Computed values

WC gives FeCoAgPb (F-43m, cubic) (remark: another spin order may be lower) a net moment per formula unit of 4.33 μB.
r2SCAN+rVV10 predicts that La6CN2 (C2/m) has a net moment per formula unit of 0.93 μB.
r2SCAN+rVV10 gives Zr5RuCo4 (P4/mmm, tetragonal) a net moment per formula unit of 4.00 μB.
r2SCAN+D3(BJ) gives 1T-VSe2 a net moment per formula unit of 1.09 μB.
r2SCAN gives Li3Ni3MnO8 (C2/m, monoclinic) (remark: the magnetic order is undecided) a net moment per formula unit of 2.00 μB.
r2SCAN+rVV10 predicts that Mn2Sc2Se5 (C2/c, monoclinic) has a net moment per formula unit of 0.00 μB.
r2SCAN gives CdZnSe2 (P-4m2, tetragonal) a net moment per formula unit of 0.00 μB.
HSE12s predicts that tetragonal rutile VO2 has a net moment per formula unit of 1.00 μB.